DFT results

[r2SCAN+U] calcite-type iron(III) borate, evaluated at temperature T = 600 K: frequency below which heat is carried (50%) = 129 cm-1, frequency below which heat is carried (90%) = 287 cm-1
[DFT-r2SCAN] ZrPt2Cu2 in C2/m: shear modulus = 47.8 GPa, Young's modulus = 132 GPa, Poisson ratio = 0.38, density = 13.5 g/cm³, hydrostatic bulk modulus = 186 GPa, universal anisotropy index = 5.5
[r2SCAN+rVV10] rhombohedral HgIn(01-12) grown on c-BN(100) (remark: this method failed a lab check: work of separation): work of separation = 0.95 J/m²
[DFT-r2SCAN] stannite Cu2HgSiTe4 in I-42m, Si 2p photoelectron line, reference: silicon, in space group 227: binding energy from the valence band top = 100.40 eV, binding energy shift = 1.61 eV, initial state part of the shift = 1.90 eV, screening part of the shift = -0.30 eV
[r2SCAN+rVV10] Cs2HoS4Tb in P-3m1: hole mass (in the ab plane) = 0.87 m_e, hole mass (along c) = 12 m_e
[r2SCAN with HSE06 band edges] B5O12Tm3 in Pmna, B vacancy (V_B), 8i site at (0.2, 0.47, 0.15) (remark: 4f levels left out): transition level above valence band (+2/+1) = 0.50 eV, transition level below conduction band (+2/+1) = 6.67 eV, transition level above valence band (+1/-1) = 1.48 eV, transition level below conduction band (+1/-1) = 5.68 eV, transition level above valence band (-1/-2) = 2.07 eV, transition level below conduction band (-1/-2) = 5.10 eV
[DFT-HSE06] caesium sulfamate in P2_1/c, (001) slab, outermost layer a half-occupied layer of H, subsurface HO, from the bulk band edges: surface electron affinity = -0.02 eV
[DFT-r2SCAN] elpasolite-type F6H8InN2Na: highest NQR line (H) = 0.167 MHz, field gradient Vzz (F) = 7.03 ×10²¹ V/m², field gradient's asymmetry (F) = 0.00
[DFT-r2SCAN] BaCu2O3 in Cmmm: volume = 14.9 Å³ per atom
[HSE06+BSE] P2S6Ti in R3, 2D sheet, 1 layer thick: binding energy of the lowest direct exciton = 0.853 eV, energy of the lowest bright exciton = 1.547 eV
[r2SCAN+rVV10] dimethyltellurium diiodide in C2/c: energy above hull = 57 meV/atom, cohesive energy = 3.32 eV/atom, density = 3.42 g/cm³, formation energy with spin-orbit coupling = -0.144 eV/atom
[DFT-r2SCAN] O3-NaO2Rh, evaluated at temperature T = 300 K: cubic forces at classical thermal displacements percent of harmonic = 15, four phonon percent of heat carrying phonons scattering = 13, tunnelling percent of conductivity = 0.00
[DFT-PBEsol] Ag3CuIn in Cm: bulk modulus = 113 GPa
[r2SCAN shifted to the HSE06 gap + SOC] Ba2BiCa2OP in I4mm: calculated onset above band gap = 0.01 eV, onset of direct absorption at 10 per μm = 2.21 eV, direct absorption at 589 nm = 6.9 per μm, efficiency of an ideal solar cell 0.5 μm thick by direct absorption = 10.2 %
[DFT-r2SCAN] Ba2CaN6Tc2 in C2/m: distance to the next valence band = 0.06 eV
[r2SCAN+U] Cu2NiO4 in C2/c, at 300 K: median free path (heat carriers) = 46 nm, median speed (heat carriers) = 3.7 km/s, median lifetime (heat carriers) = 11 ps
[r2SCAN+rVV10] NbPdTe2 in P2_1/c: resistivity times mean free path along worst axis = 122 ×10⁻¹⁶ Ω m²
[DFT-r2SCAN] pentasodium aluminate in Pbca: nearest neighbours (Al–O) = 1.77 Å, nearest neighbours (Na–O) = 2.22 Å
[DFT (LDA)] BeMnSe2 in I-42d: largest spin moment on one atom = 3.753 μB
[r2SCAN shifted to the HSE06 gap] BiHf2InNi2 in I-42d: calculated onset above band gap = 0.46 eV, onset of direct absorption at 10 per μm = 1.33 eV, direct absorption at 589 nm = 48 per μm, efficiency of an ideal solar cell 0.5 μm thick by direct absorption = 5.7 %
[DFT-r2SCAN] C7Cr2Sc5 in Cmmm: electrons per atom (filled shells, Sc 3d) = 1.8, band centre from the Fermi level (filled shells, Sc 3d) = -2.72 eV, electrons per atom (filled shells, Cr 3d) = 5.0, band centre from the Fermi level (filled shells, Cr 3d) = -2.37 eV, electrons per atom (filled shells, C 2p) = 3.3, band centre from the Fermi level (filled shells, C 2p) = -3.70 eV
[DFT-r2SCAN] Au4Lu in I4/mmm: lowest optical phonon at the zone centre (negative if imaginary) = -32.95 cm⁻¹
[r2SCAN+U] tetragonal CrF3Rb perovskite in I4/mcm: electron density of states mass = 5.4 m_e, effective density of conduction states at 300 K = 3.2e+20 per cm³, distance to the next conduction band of its spin = 0.02 eV, hole mass = 6.6 m_e, hole density of states mass = 14 m_e, effective density of valence states at 300 K = 1.3e+21 per cm³
[r2SCAN+rVV10 and r2SCAN] C7H7MgNO6 in C2/c: electron Frohlich coupling = 4.08, electron polaron binding = 258 meV, hole Frohlich coupling = 5.47, hole polaron binding = 344 meV, mean longitudinal polar phonon = 60 meV